Q: What does GLLB-SC give for Au₂S (No. 224)?
A: The calculated minimum direct band gap is 3.382 eV.

Task: estimate the HSE06+D3 result for C18H4Cl4N4S4 (P-1) (at 1.5 GPa).
Answer: calculated minimum direct band gap 1.969 eV

Task: estimate the HSE06+D3(BJ) result for InSbS₃ (No. 12) (biaxially strained by +1% in the (100) plane, cell otherwise fixed).
Answer: calculated minimum direct band gap 1.835 eV, strain energy 1.931 meV/atom and mean in-plane stress σ∥ (positive = tensile) 1.299 GPa

Q: What does SOGGA11-X give for Si₅Ge₆C (No. 156) (-1.5% uniaxial strain parallel to [0001]) (remark: doubtful)?
A: The calculated minimum direct band gap is 0.909 eV.

Task: estimate the evGW0@r2SCAN result for C₅H₁₀N₂O₅ (No. 15).
Answer: calculated minimum direct band gap 8.746 eV

In experiments on unstrained InAgSe2 (I-42d), the band gap is 1.18 eV.
Task: estimate the r²SCAN result for InAgSe₂ (No. 166) (+1.5% uniaxial strain parallel to [11̄00]) (remark: doubtful: the gap is so narrow that the bands may be crossed or inverted).
Answer: calculated minimum direct band gap 0.471 eV

Task: estimate the optB88-vdW result for Sn2S3Se (Imm2).
Answer: calculated minimum direct band gap 0.740 eV

Task: estimate the HSE result for Sc₂O₂Te (No. 164) (remark: doubtful).
Answer: calculated minimum direct band gap 1.158 eV

Task: estimate the r2SCAN+D4 result for ZnCaAsI (No. 166).
Answer: calculated minimum direct band gap 1.060 eV

Task: estimate the QSGW result for Na3TeF (Pm-3m).
Answer: calculated minimum direct band gap 5.193 eV

Task: estimate the HSE result for BiSr₂SbO₄BrCl (No. 6).
Answer: calculated minimum direct band gap 4.777 eV

Q: What does HSE give for Ga₃ScO₆ (No. 187)?
A: The calculated minimum direct band gap is 3.797 eV.

Task: estimate the DFT-LDA result for Mg2Cd2STe3 (Cm).
Answer: calculated minimum direct band gap 1.107 eV

Task: estimate the B1WC result for ordered Ga₀.₇₅Al₀.₂₅P₀.₂₅Sb₀.₇₅ (No. 8) (biaxially strained by +2% in the (010) plane, cell otherwise fixed).
Answer: calculated minimum direct band gap 0.586 eV

Task: estimate the HSE result for ordered InGa₀.₅Al₀.₅O₃ (No. 187) (biaxially strained by +2.4% in the (0001) plane, cell otherwise fixed).
Answer: calculated minimum direct band gap 3.435 eV

Q: What does TPSSh give for Al₂Ga₂N₃P (No. 35) (+0.5% (001) biaxial strain)?
A: The calculated minimum direct band gap is 0.738 eV.